First-principles data

Ga1 In1 Li2 Se4 (I-4, tetragonal) | SevenNet-0+D3(BJ) (machine-learned potential) | volume of the unit cell: 387.6 Å³ | number of formula units Z: 2
Pb1 Pt1 S1 (P2<sub>1</sub>3, cubic) | HSE06+D3 | volume of the conventional unit cell (Z = 4): 232.1 Å³